At the DFT-PBEsol level, Ti2IrPtNi2Al2 (P-4m2, No. 115) shows a mean atomic volume of 13.6 Å^3/atom. At the DFT-r2SCAN level, Sn3Ge3S2Se2Te2 (Cm, No. 8) (remark: doubtful: it relaxed to a cell whose proportions differ from the given one's by over 8%) shows a mean atomic volume of 27.3 Å^3/atom.